Simulation summary

## Pd₈Ge in I4/mmm
DFT (r2SCAN) results
real part of the relative permittivity at 633 nm: -12
imaginary part of the dielectric function at 633 nm: 20

## MoRh2Ir in Cmcm
DFT (r2SCAN) results
real part of the relative permittivity at 633 nm: 11
imaginary part of the dielectric function at 633 nm: 52

## NbSi in P2₁2₁2₁
DFT (r2SCAN) results
real part of the relative permittivity at 633 nm: 4.1
imaginary part of the dielectric function at 633 nm: 24

## BaAgAl₆ in P4/mmm
DFT (r2SCAN) results
real part of the relative permittivity at 633 nm: 7.0
imaginary part of the dielectric function at 633 nm: 26

## Ag₄AuZn in Amm2
DFT (r2SCAN) results
real part of the relative permittivity at 633 nm: -21
imaginary part of the dielectric function at 633 nm: 5.9

## Sr₂Au₃Ga₄Sn in P4̄m2
DFT (r2SCAN) results
real part of the relative permittivity at 633 nm: -8.4
imaginary part of the dielectric function at 633 nm: 21

## Mn2Ni3Ge in R-3m
DFT (r2SCAN) results
real part of the relative permittivity at 633 nm: -2.5
imaginary part of the dielectric function at 633 nm: 22

## YAg2SnCl8 in P2/m
r2SCAN+rVV10 results
real part of the relative permittivity at 633 nm: 3.0
imaginary part of the dielectric function at 633 nm: 0.44

## BaMgTl in P4/nmm
DFT (r2SCAN) results
real part of the relative permittivity at 633 nm: 1.4
imaginary part of the dielectric function at 633 nm: 14

## Hf2TaAl in P4/mmm
DFT (r2SCAN) results
real part of the relative permittivity at 633 nm: 0.55
imaginary part of the dielectric function at 633 nm: 22

## ZrAu₄In in Cmmm
DFT (r2SCAN) results
real part of the relative permittivity at 633 nm: 7.6
imaginary part of the dielectric function at 633 nm: 24

## Sc₄PdAl₃ in P4/mmm
DFT (r2SCAN) results
real part of the relative permittivity at 633 nm: -3.6
imaginary part of the dielectric function at 633 nm: 25

## Ti₃GeN in Cmcm
DFT (r2SCAN) results
real part of the relative permittivity at 633 nm: 0.05
imaginary part of the dielectric function at 633 nm: 18

## MnPdAuZn in I4̄m2
DFT (r2SCAN) results
real part of the relative permittivity at 633 nm: -6.4
imaginary part of the dielectric function at 633 nm: 14

## La₂Cu₃GaGe₄ in P4̄m2
DFT (r2SCAN) results
real part of the relative permittivity at 633 nm: 2.3
imaginary part of the dielectric function at 633 nm: 24

## Sc₃Pt₅ in Cmmm
DFT (r2SCAN) results
real part of the relative permittivity at 633 nm: -1.6
imaginary part of the dielectric function at 633 nm: 20